DFT results

Within r2SCAN meta-GGA, Ba₈CaB₆N₁₂ (Pm-3m, cubic) is found to have a bulk over shear modulus of 2.35, a longitudinal sound speed of 4.84 km/s, a transverse sound speed of 2.52 km/s, a mean sound speed of 2.82 km/s, a Debye temperature of 319 K and a minimum lattice thermal conductivity of 0.79 W/(m K).